Simulation summary

Within r2SCAN meta-GGA, Ca2Ni16Ga (R3m, rhombohedral) is found to have a total spin moment per formula unit of 8.18 μB. Within r2SCAN+rVV10, Cs4ZnSb2 (R-3m, rhombohedral) is found to have a magnetic moment of 0.00 μB/formula unit. Within r2SCAN meta-GGA, TcCo5Al4 (P4/mmm) (remark: the magnetic order is undecided) is found to have a magnetic moment of 4.29 μB per formula unit. Within r2SCAN-L, CoAl2SO8 (Cmmm, orthorhombic) (remark: another spin order may be lower) is found to have a total magnetic moment of 1.00 μB/formula unit. Within DFT (PBEsol), CaHg2Zn3 (P6/mmm, hexagonal) is found to have a M_tot per f.u. of 0.00 Bohr magnetons. Within HSE12s, MgMnPd2 (R-3m, rhombohedral) is found to have a net moment of 0.00 μB/formula unit. BaZn2Ge2 (I4/mmm, tetragonal) was studied in r2SCAN+rVV10, where its total magnetic moment equals 0.00 μB per formula unit. Within r2SCAN meta-GGA, SrCa5Sn3 (P3m1) is found to have a magnetic moment of 0.00 μB/formula unit. Within DFT (PBE), Co6IrPd (Fm-3m, cubic) is found to have a total magnetic moment of 11.5 μB per formula unit. NaPaF6 (P42/m, tetragonal) was studied in r2SCAN+rVV10, where its magnetic moment per formula unit equals 0.00 μB. Ba2Be2HfO6 (R-3m, rhombohedral) was studied in r2SCAN meta-GGA, where its magnetic moment equals 0.00 μB per formula unit. Within DFT (PBE), HfNi5 (F-43m, cubic) (remark: doubtful) is found to have a total magnetic moment per formula unit of 0.45 μB. Within r2SCAN meta-GGA, ScTi4Pt5 (P4/mmm, tetragonal) is found to have a total magnetic moment of 0.00 μB per formula unit. Eu2SnSeTe2 (Immm, orthorhombic) was studied in r2SCAN meta-GGA (remark: another spin order may be lower), where its net magnetic moment equals 13.94 μB/formula unit. Within BEEF-vdW, LuV2O6 (C2/m) (remark: other calculations of this phase find no net moment) is found to have a total magnetic moment of 1.00 μB per formula unit. BaAg2Ge2 (I4/mmm, tetragonal) was studied in DFT (PBEsol), where its total magnetic moment per formula unit equals 0.00 μB.